DFT results

LaPd<sub>3</sub>Au<sub>9</sub> (C2/m); r²SCAN; calculated E<sub>g</sub> (with SOC): 0.00 eV
NaHF<sub>2</sub> (Pnnm); r²SCAN; electron–LO-phonon coupling constant α<sub>e</sub>: 3.96; binding energy of the electron polaron: 361 meV; electron polaron effective mass: 1.5 m_e; α<sub>h</sub>: 19.4; average LO phonon energy: 86 meV
MoAsP (Pca2<sub>1</sub>), +1% (001) biaxial strain; r²SCAN; density of states within about 0.4 eV of the Fermi energy: 0.233 states/eV per atom; energy relative to the unstrained structure: 3.243 meV atom⁻¹; mean in-plane normal stress in the tension-positive convention: 3.245 GPa
Pt<sub>4</sub>InSn (Amm2); r²SCAN; net spin moment: 0.00 μB/atom